{"compound": "ThSiTe", "space_group": "I4/mmm, tetragonal", "system": "(116) surface plane, Te-terminated, with Th beneath", "method": "r²SCAN+rVV10", "work function [eV]": 3.92}
{"compound": "Y6Ru2In", "space_group": "Immm, orthorhombic", "system": "(011) surface plane, In-terminated, with Y beneath", "method": "r2SCAN meta-GGA", "work function [eV]": 3.48}
{"compound": "BaPtZn", "space_group": "P6_3/mmc, hexagonal", "system": "(10-13) surface plane", "method": "r2SCAN meta-GGA", "work function [eV]": 2.53}
{"compound": "Pt2Se3Te", "space_group": "P2/m", "system": "sheet, 2 layers", "method": "optB88-vdW", "work function [eV]": 4.91}
{"compound": "YPt4In4", "space_group": "P6_3/mmc, hexagonal", "system": "(0001) surface plane", "method": "r2SCAN meta-GGA", "work function [eV]": 4.40}
{"compound": "ordered W0.875Mo0.125", "space_group": "Im-3m, cubic", "system": "(100) surface plane, terminated by a half layer of W, with W3Mo beneath", "method": "r2SCAN meta-GGA", "work function [eV]": 3.79}
{"compound": "Rh", "space_group": "Fm-3m", "system": "(331) surface", "method": "r2SCAN meta-GGA", "work function [eV]": 4.67, "measured": "Rh (Fm-3m): work function 4.76 eV"}
{"compound": "PtSi", "system": "(110) film, about 8 Å thick", "method": "r2SCAN meta-GGA", "work function [eV]": 4.84}